[DFT (r2SCAN)] LaNiRhSbP (space group P4/nmm): shear modulus μ = 58.7 GPa, Young's modulus E = 152 GPa, negative ratio of transverse to axial strain = 0.30, mass per unit volume = 8.11 g/cm3, bulk modulus = 125 GPa, universal anisotropy factor AU = 0.15
[DFT (r2SCAN)] Cs₂SnGe₃O₉ (space group P6₃/m): shear modulus μ = 40 GPa, Young's modulus E = 103 GPa
[DFT (r2SCAN)] PtCu₅Au₄ (space group P4/mmm): shear modulus μ = 40.2 GPa, Young's modulus E = 112 GPa, negative ratio of transverse to axial strain = 0.39, mass per unit volume = 15.1 g/cm3, bulk modulus = 168 GPa, universal anisotropy factor AU = 2.4
[r²SCAN+rVV10] AgIn₃Se₅ (space group P1): shear modulus μ = 15.3 GPa, Young's modulus E = 40.1 GPa, negative ratio of transverse to axial strain = 0.31, mass per unit volume = 5.59 g/cm3, bulk modulus = 35.0 GPa, universal anisotropy factor AU = 1.4
[DFT (r2SCAN)] Ag₃CuF₇ (space group Cm): shear modulus μ = 16.0 GPa, Young's modulus E = 44.4 GPa, negative ratio of transverse to axial strain = 0.38, mass per unit volume = 5.82 g/cm3, bulk modulus = 59.3 GPa
[DFT (r2SCAN)] Ti4WSiB2 (space group I4/mcm): shear modulus μ = 118 GPa, Young's modulus E = 291 GPa
[DFT (r2SCAN)] V₅Zn (space group Cmmm): shear modulus μ = 59.5 GPa, Young's modulus E = 155 GPa, negative ratio of transverse to axial strain = 0.30, mass per unit volume = 6.46 g/cm3, bulk modulus = 130 GPa, universal anisotropy factor AU = 0.64
[DFT (r2SCAN)] Hf₂CdN (space group P6₃/mmc): shear modulus μ = 86 GPa, Young's modulus E = 215 GPa
[DFT (r2SCAN)] Mg₃In₂Sn₃ (space group Immm): shear modulus μ = 10.4 GPa, Young's modulus E = 29.1 GPa, negative ratio of transverse to axial strain = 0.40, mass per unit volume = 5.68 g/cm3, bulk modulus = 47.1 GPa, universal anisotropy factor AU = 1.5
[r²SCAN+U] Sr9Cr5O18 (space group Cmc21): shear modulus μ = 69.0 GPa, Young's modulus E = 173 GPa, negative ratio of transverse to axial strain = 0.25, mass per unit volume = 5.06 g/cm3, bulk modulus = 117 GPa, universal anisotropy factor AU = 0.05
[r²SCAN+rVV10] C₁₁H₁₁ClO₃ (space group P2₁): shear modulus μ = 4.0 GPa, Young's modulus E = 10.7 GPa, negative ratio of transverse to axial strain = 0.34, mass per unit volume = 1.47 g/cm3, bulk modulus = 10.5 GPa, universal anisotropy factor AU = 5.6
[DFT (r2SCAN)] Ca₃Ni₆IrB₂ (space group R3̄m): shear modulus μ = 60.3 GPa, Young's modulus E = 156 GPa, negative ratio of transverse to axial strain = 0.30, mass per unit volume = 7.04 g/cm3, bulk modulus = 127 GPa, universal anisotropy factor AU = 0.20